DFT results

CaAlO4B [Ccc2] / r²SCAN (remark: signs depend on the cell's orientation) / electronic contribution to the Pockels coefficient r33: 0.33 pm/V / electronic contribution to the Pockels coefficient r23: -0.16 pm/V / electronic contribution to the Pockels coefficient r13: -0.25 pm/V / electronic contribution to the Pockels coefficient r42: -0.16 pm/V / electronic contribution to the Pockels coefficient r51: -0.24 pm/V
NH4BAsO4F [Cc] / r2SCAN and r2SCAN+rVV10 (remark: signs depend on the cell's orientation) / electronic contribution to the Pockels coefficient r31: 0.49 pm/V / electronic contribution to the Pockels coefficient r42: 0.50 pm/V / electronic contribution to the Pockels coefficient r33: 0.18 pm/V / electronic contribution to the Pockels coefficient r53: 0.48 pm/V / electronic contribution to the Pockels coefficient r21: -0.78 pm/V / electronic contribution to the Pockels coefficient r62: -0.79 pm/V
disilicon dinitride oxide [Cmc2_1] / r²SCAN (remark: signs depend on the cell's orientation) / electronic contribution to the Pockels coefficient r23: -0.35 pm/V / electronic contribution to the Pockels coefficient r42: -0.34 pm/V / electronic contribution to the Pockels coefficient r51: -0.20 pm/V / electronic contribution to the Pockels coefficient r13: -0.23 pm/V
RbGeIO6 [P312] / r²SCAN (remark: signs depend on the cell's orientation) / electronic contribution to the Pockels coefficient r22: 0.47 pm/V / electronic contribution to the Pockels coefficient r41: 0.00 pm/V